Simulation summary

| Formula | Symmetry | System | Functional | Remark | Result |
|---|---|---|---|---|---|
| ordered LaIn0.5Ga0.5O3 | P21/c | - | DFT (r2SCAN) | - | elastic constant (C46) 7.2 GPa |
| BiSn6Au3Sb2 | C2/m | +1.5% uniaxial strain along [001] | DFT (r2SCAN) | - | lowest optical phonon at the zone centre (negative if imaginary) 40.34 cm⁻¹ |
| Mg5(BO3)3F | Pnma | S on F's site | r²SCAN with HSE06 band edges | further charges may be stable | transition level above valence band (0/-1) 2.90 eV; transition level below conduction band (0/-1) 4.37 eV |
| quartz-type BAsO4 | - | B on the As site | hybrid DFT (HSE06) | - | transition level above valence band (-1/-2) 3.21 eV; transition level below conduction band (-1/-2) 3.36 eV |
| Sn2InCa2 | P4/mbm | - | DFT (r2SCAN) | - | plasma frequency 3.88 eV; rms Fermi velocity 6.09 ×10⁵ m/s; resistivity times mean free path 21.8 ×10⁻¹⁶ Ω m²; lowest plasma frequency 3.06 eV; highest plasma frequency 4.23 eV; resistivity times mean free path along best axis 20.2 ×10⁻¹⁶ Ω m² |
| WSSe/WS2 vdW heterojunction | - | - | r²SCAN+rVV10 with HSE06 band edges | - | electron barrier from the lower sheet into the upper 0.466 eV |
| AuPdHfMg | F-43m | - | DFT (r2SCAN) | - | unscreened plasma energy of free electrons 5.93 eV; lowest plasmon 11.89 eV; plasmonic quality −ε1/ε2 at 633 nm 0.74; sunlight absorbed by an opaque piece 34 %; daylight through a 10 nm film 50 %; mean interband ε2 from 800 to 2500 nm 30 |
| CaYB2O6 | R-3 | - | SevenNet-0 (machine-learned potential) | without LO-TO splitting | top optical phonon 1064 cm-1 |
| CoMnGe(121) | Ima2 | - | DFT (r2SCAN) | - | surface energy 1.66 J/m2 |
| Po2Se3 | C2/m | - | r²SCAN+rVV10 | - | theoretical band gap 0.00 eV |
| ZrBaO3 | R-3c | Nb atom occupying a Zr lattice site | r²SCAN with HSE06 band edges | further charges may be stable | unpaired electrons (charge +1) 0.00; unpaired electrons (charge 0) 1 |
| Ir6WSc | P4/mmm | - | DFT (r2SCAN) | - | elastic constant (C11) 601 GPa; elastic constant (C12) 111 GPa; elastic constant (C13) 226 GPa; elastic constant (C33) 526 GPa; elastic constant (C44) 259 GPa; elastic constant (C66) 141 GPa |
| RuV2N | P63/mmc | - | DFT (r2SCAN) | - | net moment 0.00 μB/atom |
| Mo3W/amorphous ZrO2 stack | - | - | DFT (r2SCAN) | a learned potential made the glass; this method failed a lab check: effective work function on HfO₂ | effective work function 3.983 eV |
| P4/mmm TaRu(101) on Pnma BaCO3(100) | - | - | r²SCAN+rVV10 | - | shortest distance across 2.00 Å; interface dipole 1.30 eV |
| C20H17N3 | P21 | - | r²SCAN+rVV10 shifted to the HSE06 gap | - | refractive index at 589 nm (along b) 1.64; refractive index at 589 nm (at 27° from a) 2.25; refractive index at 589 nm (at 29° from c) 2.91 |
| BaCa6O17P4 | R-3m | - | DFT (r2SCAN) | - | theoretical least direct gap 5.00 eV |
| Hg2Cd2S3Te | R3m | - | HISS | - | theoretical smallest direct gap 0.224 eV |
| W2V | I4/mmm | Ti atom occupying a vanadium lattice site, 1 in 9 | BEEF-vdW | - | substitution energy 0.26 eV |
| interface of KTaxNb1−xO3 (x = 0.5) with KxNa1−xNbO3 (x = 0.5) on SrTiO3(001) | - | - | a dielectric-dependent hybrid+SOC | this method failed a lab check: barrier for electrons | electron barrier from the first layer into the second -0.150 eV |
| AuInSb2 | Cmmm | - | DFT (r2SCAN) | - | density of states within about 0.2 eV of the Fermi level 0.510 states/eV per atom; mean Fermi velocity 7.170 10⁵ m/s |
| Co5Ni | P-62m | (10-10) surface, 7.4 Å film | r²SCAN+rVV10 | - | density of states within about 0.2 eV of the Fermi level 0.828 states/eV per atom; largest spin moment on one atom 2.112 μB |
| PdLaSbO6 | P312 | - | DFT (r2SCAN) | - | net moment 0.00 μB/atom |
| AgSeF5 | Pnma | - | r²SCAN+rVV10 shifted to the HSE06 gap | - | refractive index at long wavelengths 1.67; electronic permittivity 2.79; refractive index at 589 nm 1.69; birefringence at long wavelengths 0.070; birefringence at 589 nm 0.075; Abbe number 48 |